[optB88-vdW] LiH [#194]: lowest optical phonon at the zone centre (negative if imaginary) = 347.0 cm⁻¹
[DFT-PBEsol] HfZr5N6 [#187]: lowest optical phonon at the zone centre (negative if imaginary) = 76.77 cm⁻¹, resistivity from phonons at 300 K (in the basal plane) = 29.75 μΩ cm, resistivity from phonons at 300 K (along c) = 7.573 μΩ cm, electron-phonon coupling constant λ = 0.348, electrons' mean free path at 300 K = 9.538 nm
[N12] HfWSn [I4/mmm]: lowest optical phonon at the zone centre (negative if imaginary) = 68.09 cm⁻¹
[DFT-PBEsol] CsKNaP [#164] (remark: doubtful: it relaxed to a cell whose proportions differ from the given one's by over 8%): lowest optical phonon at the zone centre (negative if imaginary) = 40.63 cm⁻¹